- cubic CsSnBr3 (Pm-3m): DFT-PBE unit cell volume 206.2 Å³, number of atoms in the cell 5
- triclinic BaMnP2O7 (P-1): DFT-PBEsol volume of the unit cell 292.4 Å³, number of atoms in the cell 22, volume per atom 13.29 Å³